Compound, Symmetry, Method, Unit-cell volume [Å³], Number of formula units Z, Volume per atom [Å³]
Hf3CN2, C2/m, GGA-PBEsol, 140.2, 2, 11.68